{"compound": "S in place of Si at the interface of NiSi(101) on Si(111)", "system": "1.95×10¹⁴ per cm²", "method": "r²SCAN", "remark": "an idealized interface; this method failed its lab check", "energy relative to the main interface site (in place of Si, in the interior of NiSi) [eV]": 2.50}
{"compound": "Ge substituting for Si at the type-B NiSi2(111)/Si(111) interface", "system": "1.95 x 10^14 cm^-2", "method": "HSE06", "remark": "an idealized interface; the same calculation in r2SCAN failed its lab check", "energy relative to the main interface site (in place of Si, in the interior of Si) [eV]": 0.01, "energy relative to the main interface site (in place of Si, in the third atomic layer of Si) [eV]": 0.01, "energy relative to the main interface site (in place of Si, in the second atomic layer of Si) [eV]": 0.01, "energy relative to the main interface site (in place of Si, in the first atomic layer of Si) [eV]": 0.00, "energy relative to the main interface site (in place of Si, in the interior of NiSi2) [eV]": 0.39}